Computed values

Within HSE06, monoclinic Cd4 Ge1 O8 Si1 (space group P2/m) (+1.6% (010) biaxial strain) is found to have a longest Si bond length in the first coordination shell of 1.906 Å.